First-principles data

When YRu2Ge3 (Cmcm) is calculated with DFT (r2SCAN), the Y 4d partial density of states at the Fermi level per eV per Y atom is 0.35, the Ru 4d partial density of states at the Fermi level per eV per Ru atom is 0.38, the Ge 4s partial density of states at the Fermi level per eV per Ge atom is 0.037 and the Ge 4p partial density of states at the Fermi level per eV per Ge atom is 0.24.
We ran DFT (r2SCAN) on LaZrTa3O11 (C2) and found that its energy above the ground-state hull is 0.0 meV atom⁻¹, its cohesive energy (E_coh) is 7.44 eV per atom, its density is 7.36 g/cm³ and its heat of formation with spin-orbit effects included is -3.392 eV per atom.
When LaAuBi (C2/m) is calculated with r2SCAN+rVV10, the resistivity × MFP, worst axis is 67.9 ×10⁻¹⁶ Ω m².
When ordered Ga0.5In0.5AlO3 (P-3m1) is calculated with DFT (LDA), the cell volume per atom is 10.0 Å3/atom.
When CdGaAsS (R3m) is calculated with r2SCAN+SOC (remark: The undoped crystal's own electrons and holes change the coefficient by 10 μV/K or more up to 10¹⁸ per cm³ at 900 K, and the second set's often at heavier doping and lower temperature too. Those values hang on the gap, and on giving electrons and holes the same relaxation time. r2SCAN usually makes a gap too narrow. HSE06 gives these bands a gap of 1.30 eV), the intrinsic S at 600 K is -535 uV/K and the intrinsic S at 900 K is -366 uV/K.
When DyHg (Pm-3m) is calculated with DFT (r2SCAN) (remark: metallic, and in good metals electrons carry most of the heat), the K/μ is 2.57, the longitudinal sound velocity is 3.09 km/s, the shear sound velocity is 1.57 km/s, the mean sound speed is 1.75 km/s, the Debye temperature TD is 178 K and the minimal lattice thermal conductivity (k_min) is 0.40 W/mK.
When TlCeP2S6 (P21/c) is calculated with DFT (r2SCAN), the thallium electric field gradient (Vzz) is 4.90 ×10²¹ V/m² and the EFG asymmetry parameter η at the Tl site is 0.24.
We ran DFT (r2SCAN) on ScHfMn4 (F-43m) and found that its average QTAIM charge of Sc is 1.46 e, its average QTAIM charge of Hf is 1.10 e and its average QTAIM charge of Mn is -0.64 e.
We ran hybrid DFT (HSE06) on Si4GeCSn2 (Pm) and found that its density of states within about 0.4 eV of the Fermi energy is 0.062 states/eV per atom.
When AgAmBr6 (C2/m) is calculated with hybrid DFT (HSE06), the theoretical minimum direct energy gap is 0.55 eV.
When Ti2RuIr2GeSi (Cc) is calculated with DFT (r2SCAN), the cell volume per atom is 15.0 Å3/atom.
When NaCu2PaCl8 (P-1) is calculated with r2SCAN+rVV10 shifted to the HSE06 gap, the long-wavelength index of refraction is 1.94, the electronic contribution to the dielectric constant is 3.78, the birefringence Δn at long wavelengths is 0.358, the birefringence (λ = 589 nm) is 1.163, the E_onset (direct absorption, α = 1/μm) is 1.94 eV and the theoretical optical absorption onset relative to Eg is 0.01 eV.
When recoil-free γ-ray resonance absorption by europium-151 in EuCrO4 (I41/amd) is calculated with DFT (r2SCAN), the Eu isomer shift δ (vs. EuF3) is -6.2 mm/s.
We ran HSEsol on the (001) surface of CaPb4S5 (Immm) (10.4 Å thick film) and found that its surface electron affinity (EA) is 3.55 eV.
We ran DFT (r2SCAN) on La2Au (C2/m) and found that its plasma frequency is 3.06 eV, its Fermi velocity vF (rms) is 3.63 ×10⁵ m/s, its interconnect figure of merit ρλ is 20.5 ×10⁻¹⁶ Ω m², its minimum plasma frequency is 2.74 eV, its largest intraband plasma frequency is 3.31 eV and its ρλ along the most favorable axis is 17.6 ×10⁻¹⁶ Ω m².
We ran DFT (PBEsol) on MgYPt2Al2 (P-3m1) and found that its second-order elastic constant C33 is 126.3 GPa, its second-order elastic constant C44 is 38.52 GPa, its orientationally averaged unscreened plasma frequency is 5.694 eV, its basal-plane Drude plasma energy ħω_p is 5.806 eV, its c-axis unscreened plasma energy is 5.461 eV and its bulk resistivity × MFP, directional mean is 10.98 10⁻¹⁶ Ω m².
When Dy3SnC (Pm-3m) is calculated with DFT (r2SCAN), the cell volume per atom is 23.1 Å3/atom.
When Rb2PoBr6 (I4/m) is calculated with SG4, the lowest ω_opt(Γ) (< 0 if imaginary) is 14.76 1/cm, the average high-frequency dielectric constant is 3.706, the isotropically averaged refractive index n(λ → ∞) is 1.925 and the Δn (ne − no) is -0.012.
We ran DFT (r2SCAN) on La2ScZrO (P4/mmm) and found that its average Bader volume per La atom is 27.2 Å3, its average Bader volume per Sc atom is 17.0 Å3, its average Bader volume per Zr atom is 35.1 Å3 and its average Bader volume per O atom is 12.8 Å3.
When KCuCoBr5 (C2/c) is calculated with r2SCAN+U+rVV10, the potassium electric field gradient (Vzz) is 0.94 ×10²¹ V/m², the EFG asymmetry parameter η at the K site is 0.18, the absolute value of the nuclear quadrupole coupling constant of potassium is 1.37 MHz, the highest zero-field quadrupole resonance frequency of the K nuclei is 0.690 MHz, the copper electric field gradient (Vzz) is -11.3 ×10²¹ V/m² and the EFG asymmetry parameter η at the Cu site is 0.13.
We ran DFT (r2SCAN) on Nb2PdSn (P21/m) and found that its average QTAIM charge of Nb is 0.33 e, its average QTAIM charge of Pd is -0.79 e and its average QTAIM charge of Sn is 0.13 e.
We ran r2SCAN+U on MgCoSiO4 (Pnma) (at 300 K) and found that its median mean free path of heat carriers is 24 nm, its median group velocity of heat-carrying phonons is 3.9 km/s and its κ-weighted median phonon relaxation time is 6.0 ps.
When Cu(111) on top of ScB2(10−11) is calculated with r2SCAN+rVV10, the ideal work of separation is 3.08 J m⁻², the interfacial work of adhesion (bounded above by 2γ of the metal) is 3.08 J m⁻², the θc is 49 deg and the interfacial separation is 1.87 Å.
When La2RuSe (P4mm) is calculated with r2SCAN+rVV10, the interband ε2 at 3 eV is 9.3 and the interband ε2 at 5 eV is 6.7.
We ran r2SCAN+rVV10 on Ba(OH)Cl·2H2O (P4/nmm) and found that its average Bader volume per Ba atom is 25.0 Å3, its average Bader volume per O atom is 15.9 Å3, its average Bader volume per H atom is 1.7 Å3 and its average Bader volume per Cl atom is 32.4 Å3.
When Ni2PtCu (Cmmm) is calculated with DFT (r2SCAN), the σ_abs/V for a small spherical nanoparticle in water at λ = 400–700 nm is 17 μm²/μm³ and the σ_abs/V for a small spherical nanoparticle in water at λ = 700–1350 nm is 3.5 μm²/μm³.
We ran DFT (r2SCAN) on Ag3MnS4 (I-42m) and found that its average Bader volume per Ag atom is 21.0 Å3, its average Bader volume per Mn atom is 11.0 Å3 and its average Bader volume per S atom is 24.8 Å3.
We ran optB88-vdW on ZrCr2Mn (F-43m) and found that its E_form is 0.13 eV per atom.
We ran DFT (PBEsol) on ordered TaGe0.25Si1.75 (Pmm2) (constrained to the W4GeSi7 lattice) and found that its electron-phonon coupling parameter is 0.255 and its average distance an electron travels between collisions at room temperature is 15.18 nm.
We ran DFT (r2SCAN) on ZrNbCr4 (F-43m) and found that its unscreened Drude ħω_p is 4.39 eV, its lowest bulk plasmon energy is 10.38 eV, its fraction of incident sunlight absorbed by an opaque specimen is 37 %, its T_lum (film thickness 10 nm) is 9 % and its average imaginary part of the interband relative permittivity (800–2500 nm) is 35.
We ran PBEsol with ACBN0's U's on Li4HgS3 (Amm2) and found that its bandgap calculated with ACBN0 is 3.79 eV.
We ran DFT (r2SCAN) on Ag6Au5Ga (C2/m) and found that its gallium electric field gradient (Vzz) is -0.80 ×10²¹ V/m², its EFG asymmetry parameter η at the Ga site is 0.90, its absolute value of the nuclear quadrupole coupling constant of gallium is 3.30 MHz and its highest zero-field quadrupole resonance frequency of the Ga nuclei is 1.86 MHz.